Calculated properties

compound & space group & system & method & remark & result \\
\hline
Ba2 Bi1 Ca2 Sb1 Se1 & I4mm & - & r²SCAN+rVV10 & - & hull distance 55 meV per atom; E_coh 3.91 eV per atom; density 4.88 g/cm3; energy of formation including the spin-orbit interaction -1.483 eV per atom \\
H1 S1 Tl1 & P-1 & - & HSE06+D3(BJ) & - & calculated band gap 1.36 eV \\
non-crystalline O-Nb (28.6 at.% Nb, balance O) & - & Ni interstitial, arithmetic mean over sites & HSE06 hybrid DFT & this method missed its lab check; a learned potential made the glass; only 2 of 6 sites gave a value & vertical trap level above the valence band edge for q = 0 → +1 2.69 eV; vertical transition level (0 → +1), depth below the conduction band minimum 1.58 eV \\
La[B(OH)4](SO4)·H2O & P-1 & - & r²SCAN+rVV10 & - & hole mass along an axis tilted 24° from [01−1] 9.1 m_0; hole mass along an axis tilted 12° from [011] 26 m_0; hole effective mass at 13° from the normal to the bc plane 45 m_0 \\
Cd1 Ge1 K2 O4 & I-4 & - & r²SCAN+D3(BJ) & doubtful & hole effective mass mh* harmonically averaged over directions 4.815 m_0 \\
NbAs2 & C2/m & +2.4% biaxial strain in the (001) plane & HSE06 hybrid DFT & - & strain energy Es 20.85 meV per atom; average of the two in-plane principal stresses (tension taken as positive) 6.586 GPa \\
ordered Cd0.125Hg0.875Te & C2/m & pressurized to 1 GPa & DFT (PBEsol) & - & longest Hg–X distance (X = first-shell neighbor) 3.022 Å; ΔV/V -1.621 % \\
Sc6Ga2CN & Fm-3m & - & r2SCAN meta-GGA & - & G-modulus 94.7 GPa; elastic modulus 222 GPa; negative ratio of transverse to axial strain 0.17; density 4.20 g/cm3; incompressibility K 113 GPa; universal anisotropy 0.03 \\
Y2Sc2AlN5 & R-3m & - & HSE06 hybrid DFT & - & atomic volume 11.9 Å3/atom \\
F8 Mg1 Rb6 & Fm-3m & - & r²SCAN + spin-orbit coupling & - & magnitude of the valence-band spin splitting 0.00 meV; valence-band spin-splitting constant 0.00 eV Å; conduction-band spin splitting Δc 0.00 meV; conduction-band spin-splitting coefficient α 0.00 eV Å \\
Sr2Ag4GeSb3 & P-4m2 & - & r²SCAN+rVV10 & - & atomic volume 24.6 Å3/atom \\
Ag1 At1 In2 Po3 & Cm & - & r²SCAN+rVV10 & - & hull distance 38 meV per atom; density 7.20 g/cm3; energy of formation including the spin-orbit interaction -0.151 eV per atom; DOS at the Fermi level (SOC included) 0.005 per eV per atom \\
Ba2 Ca1 O3 & C2/c & sheared by +1.2% between the [001] and [010] axes & r2SCAN meta-GGA & without LO-TO splitting & highest Γ-point phonon frequency 565 cm^-1 \\
C2 Ca1 N2 S2 & C2/c & H interstitial & HSE06 hybrid DFT & - & (+/-) defect level above the top of the valence band 2.21 eV; (+/-) defect level below the bottom of the conduction band 2.39 eV \\
As2 Pt1 Rb4 & R-3m & - & DFT (PBEsol) & without LO-TO splitting & highest Γ-point phonon frequency 263 cm^-1 \\
Ba1 N3 Ni1 & C2/m & - & r²SCAN shifted to the HSE06 gap & - & calculated absorption onset energy minus bandgap 0.21 eV; direct optical absorption onset E_onset at 10 μm⁻¹ 2.17 eV; α_dir(589 nm) 3.4 per μm; photovoltaic efficiency limit of a 0.5 μm film from direct optical transitions 20.8 % \\
C12H10I3N2Sb & P-1 & - & r²SCAN+rVV10 & - & elastic constant C24 1.8 GPa; elastic constant C25 -0.1 GPa; elastic constant C26 23.1 GPa; elastic constant C34 0.0 GPa; elastic constant C35 0.5 GPa; elastic constant C36 -0.4 GPa \\
non-crystalline Al0.56Si0.26Zn0.18O1.54 & - & - & r2SCAN meta-GGA & a learned potential made the glass & static dielectric constant 7.696 \\
Pb2 Sr1 Te3 & P-3m1 & cell parameters taken from SrSn2Te3 & OFR2 & - & calculated direct band gap 1.352 eV \\
Ag1 Pt4 & I4/mmm & - & r2SCAN meta-GGA & - & PDOS(EF) of platinum 5d orbitals per eV per atom of Pt 1.28; PDOS(EF) of silver 4d orbitals per eV per atom of Ag 0.13 \\
Li8 Mn2 O11 Pd2 & P1 & - & r²SCAN+U & - & enthalpy of formation -1.82 eV per atom \\
Fe4 Pt1 Ti5 & P4/mmm & - & r2SCAN meta-GGA & - & atomic volume 13.9 Å3/atom \\
β-(Al0.75In0.25)2O3/β-(Al0.375Ga0.625)2O3 heterostructure grown on β-Ga2O3(001) & - & - & a dielectric-dependent hybrid + spin-orbit coupling & this method failed a lab check: barrier for holes & band offset VBM(first layer) − VBM(second layer) -0.196 eV \\
ordered W0.75Mo0.25Se0.5S1.5 & P3m1 & evaluated at temperature T = 600 K & r²SCAN+rVV10 & - & third- to second-order force ratio F3/F2 in percent at classical thermal displacements 17; percent 4-phonon contribution to τ⁻¹ of heat-carrying phonons 7; Wigner coherence term as a percentage of total κL 0.00 \\
Be2SeS & I-42d & electrons & r²SCAN + spin-orbit coupling & - & thermoelectric power at 900 K and a carrier density of 1e+18 cm⁻³ -612 μV K⁻¹; thermoelectric power at 900 K and a carrier density of 1e+19 cm⁻³ -414 μV K⁻¹; thermoelectric power at 900 K and a carrier density of 1e+20 cm⁻³ -223 μV K⁻¹; thermoelectric power at 900 K and a carrier density of 1e+21 cm⁻³ -73 μV K⁻¹ \\
C13H16Br2Zr & P-1 & - & r²SCAN+rVV10 & - & me* 11.00 m_0 \\
Br5 Li1 Tl1 Y1 & C2/c & - & r²SCAN+rVV10 & - & Li–Br nearest-neighbor distance 2.48 Å; Y–Br nearest-neighbor distance 2.78 Å; Tl–Br nearest-neighbor distance 3.24 Å \\
Na1 P1 & P212121 & evaluated at temperature T = 300 K & r2SCAN meta-GGA & - & lattice contribution to the thermal conductivity along a within one grain of size 100 nm 1.2 W m-1 K-1; lattice thermal conductivity κL of an individual 100 nm crystallite along the b axis 0.77 W m-1 K-1; lattice contribution to the thermal conductivity along c within one grain of size 100 nm 0.80 W m-1 K-1 \\
Au1 Cs2 Cu2 I6 & C2/m & - & r²SCAN+rVV10 shifted to the HSE06 gap & - & index of refraction for b-polarized light (589 nm) 1.08; RI at 589 nm (29° from the c axis) 2.00; index of refraction at 36° to the a-axis for a wavelength of 589 nm 2.23 \\
Cu1 Li1 Pu1 S3 & P21/m & - & r2SCAN meta-GGA & - & Cu–S nearest-neighbor distance 2.28 Å; Li–S nearest-neighbor distance 2.53 Å; Pu–S nearest-neighbor distance 2.67 Å \\
nine-layer rhombohedral BaRuO3 & - & Se incorporated on the O sublattice (site 1 of 2), 1 in every 18 substituted & DFT (PBEsol) & - & DOS near EF (about ±0.4 eV) 0.593 states/eV per atom \\
ordered KGa0.5Al0.5O2 & P2/m & - & MACE-MPA-0 (machine-learned potential) & - & atomic volume 12.0 Å3/atom \\